{"compound": "Cs2AgMoCl6", "space_group": "R-3m, rhombohedral", "method": "r2SCAN+U+rVV10", "energy of formation [eV per atom]": -1.65}
{"compound": "K2ScInO4", "space_group": "P-3m1, trigonal", "system": "1 + 1 superlattice", "method": "DFT-LDA", "hole mass (harmonic mean over directions) [m_e]": 1.205}
{"compound": "amorphous Mg2Y2O5/4H-SiC interface", "method": "r²SCAN", "remark": "a learned potential made the glass", "insulator density [g/cm³]": 4.18, "insulator's optical permittivity": 3.44}
{"compound": "Li3FeIrO5", "space_group": "P-1", "method": "r2SCAN+U", "energy above hull [meV/atom]": 28, "density [g/cm³]": 6.43, "formation energy with spin-orbit coupling [eV/atom]": -1.738}
{"compound": "Sn2AsS", "space_group": "R-3m", "method": "r²SCAN", "electrons per atom (filled shells, Sn 5s)": 1.7, "band centre from the Fermi level (filled shells, Sn 5s) [eV]": -6.20, "electrons per atom (filled shells, Sn 5p)": 1.9, "electrons per atom (filled shells, As 4s)": 1.6, "band centre from the Fermi level (filled shells, As 4s) [eV]": -10.82, "electrons per atom (filled shells, As 4p)": 3.7}
{"compound": "CaWO4", "space_group": "P2/c, monoclinic", "system": "(1 1 -1)-oriented surface, terminated by O over O and O, from the bulk band edges", "method": "r²SCAN", "surface ionization energy [eV]": 7.72}
{"compound": "Al2SiS", "space_group": "I-42d", "system": "neutral S vacancy, S-rich", "method": "r²SCAN", "unrelaxed formation energy [eV]": 4.52, "change of net moment [μB]": 0.0}
{"compound": "YAlO3", "space_group": "Pnma", "system": "electrons", "method": "HSE06 + spin-orbit coupling", "Seebeck coefficient at 900 K (doping 1e+18 per cm³) [μV/K]": -755, "Seebeck coefficient at 900 K (doping 1e+19 per cm³) [μV/K]": -556, "Seebeck coefficient at 900 K (doping 1e+20 per cm³) [μV/K]": -359, "Seebeck coefficient at 900 K (doping 1e+21 per cm³) [μV/K]": -175}